Simulation summary

## KSrIrH6 (F-43m)
DFT-r2SCAN results
highest H NQR frequency: 0.062 MHz

## Sc2Al (P6_3/mmc)
DFT-r2SCAN results
imaginary part of the interband dielectric function at 0.5 eV: 24
imaginary part of the interband dielectric function at 0.75 eV: 24
imaginary part of the interband dielectric function at 1 eV: 34
imaginary part of the interband dielectric function at 1.25 eV: 34
imaginary part of the interband dielectric function at 1.5 eV: 23
imaginary part of the interband dielectric function at 2 eV: 13

## Cu3Ta7O19(0001) surface (P6_3/m), terminated by a half-occupied layer of O over O, from the bulk band edges
DFT-r2SCAN results
surface electron affinity: 6.4 eV

## Mo0.25W0.75S2 on MoTeS
r²SCAN+rVV10 results
E_bind: 17.95 meV/Å^2
d_int: 3.354 Å
dipole-induced potential step at the interface: -0.069 eV

## CdIn4P4S (R3m), holes
r²SCAN+SOC results
remark: The undoped crystal's own electrons and holes change the coefficient by 10 μV/K or more up to 10¹⁸ per cm³ at 900 K, and the second set's often at heavier doping and lower temperature too. Those values hang on the gap, and on giving electrons and holes the same relaxation time. r2SCAN usually makes a gap too narrow. HSE06 gives these bands a gap of 1.28 eV
peak τ-scaled power factor σS²/τ at 300 K: 5.3 ×10¹⁰ W/(m K² s)
peak τ-scaled power factor σS²/τ at 600 K: 12 ×10¹⁰ W/(m K² s)

## SrMgH4 (Cmc2_1), absolute temperature 300 K
DFT-r2SCAN results
third-order force as a percentage of the second-order force for classical thermal displacements: 20
100 × τ_4ph⁻¹/τ_total⁻¹ for heat-carrying modes: 17
percentage of κ_lat carried by phonon coherences: 8

## Mn2Zn6Ge (C2/m)
DFT-r2SCAN results
net magnetic moment μ: 0.0 Bohr magnetons per atom

## Sr2FeN2 (C2/m)
DFT-HSE06 results
computed band gap: 1.4 eV

## Sc6InAlN8 (Cm), neutral missing Sc atom (VSc) (site 5 of 6), relative to the pure elements, supercell of 32 atoms
DFT-HSE06 results
remark: doubtful: it includes the strain energy of another functional's geometry
defect formation enthalpy ΔH_f: 11.5 eV

## NiGaSi (P4/nmm)
DFT-r2SCAN results
Ga quadrupolar coupling constant C_Q (absolute value): 0.624 MHz
highest Ga NQR frequency: 0.312 MHz
principal component of the electric field gradient at the silicon site: -0.22 ×10²¹ V/m²
Si-site field-gradient asymmetry parameter: 0.00

## LaAgZn2 (Pnma)
DFT-r2SCAN results
ε_1 at 633 nm: -5.5
absorptive part ε_2 of the complex permittivity for 633 nm light: 20

## CuGeTeO6 (C2/c)
DFT-r2SCAN results
elastic tensor component C11: 299 GPa
elastic tensor component C12: 146 GPa
elastic tensor component C13: 53.0 GPa
elastic tensor component C22: 293 GPa
elastic tensor component C23: 45.7 GPa
elastic tensor component C33: 157 GPa